DFT results

PdAuZnAl (space group #216) / r2SCAN meta-GGA / shortest Au–Zn distance 2.68 Å / shortest Pd–Al distance 2.68 Å / shortest Pd–Zn distance 2.68 Å
Pb(OH)Br (space group #62) / r2SCAN meta-GGA / clamped-ion dielectric permittivity ε(∞) 4.65 / lattice contribution to the permittivity ε$_{latt}$ 19.0 / refractive index n 2.16 / birefringence 0.070 / reflectivity below the band gap 0.134 / electronic polarizability 10.1 Å³ per formula unit
MoRuIrO6 (space group P3m1) / mBEEF / V/N 9.7 Å³ per atom
ordered AlAs$_{0.375}$P$_{0.125}$Sb$_{0.5}$ (space group #5) / SevenNet-0 (machine-learned potential) / V/N 26.0 Å³ per atom
TaNi$_2$Te$_2$S (space group #11) / r²SCAN+rVV10 / imaginary part of the interband dielectric function at 3 eV 13 / imaginary part of the interband dielectric function at 5 eV 7.8
Sc$_3$Zr$_4$Pd$_4$ (space group #139) / r2SCAN meta-GGA / incompressibility 109 GPa
InPuO$_4$ (space group #65) / r2SCAN meta-GGA / hull distance 60 meV/atom / energy of cohesion 5.34 eV/atom / density 8.56 g/cm^3 / ΔH$_f$ (incl. SOC) -2.564 eV/atom
SrBiO$_3$ (space group #12) / r2SCAN meta-GGA / hull distance 19 meV/atom / energy of cohesion 4.50 eV/atom / density 7.33 g/cm^3 / ΔH$_f$ (incl. SOC) -1.878 eV/atom